Calculations on aluminum thiophosphate (AlPS4) (space group No. 16) with r²SCAN+D3(BJ) yield a ΔE (vs. I-4 phase) of 18.33 meV atom⁻¹.